DFT results

Compound, Space group, observed, Method, Result
Rb2TeSeS4, P1, -, HSE06 hybrid DFT, a 6.332 Å; cell length b 6.260 Å; lattice constant c 7.360 Å; density 3.221 g/cm³; average distance from each atom to its closest neighbor 2.464 Å; shortest Te–X distance (X in the first shell) 2.628 Å
AlMoNbTi, P4mm, "AlMoNbTi (bcc, Im-3m): density = 6.5 g/cm³", r2SCAN meta-GGA, a 3.267 Å; lattice constant c 6.145 Å; density 6.675 g/cm³; average distance from each atom to its closest neighbor 2.748 Å; mean Nb–neighbor distance (14 nearest neighbors) 2.966 Å